crystal  symmetry  method  result
hexagonal CaLaAu2Sb2  P63/mmc  r²SCAN+rVV10  bulk modulus K 67 GPa
monoclinic Na2C2O4N8·3H2O  C2  r2SCAN  maximum Pockels coefficient r_max 3.05 pm/V; maximum electro-optic figure of merit n³r 16.7 pm/V; max. EO figure of merit n³r/ε_r (ε_r parallel to the field) 2.94 pm/V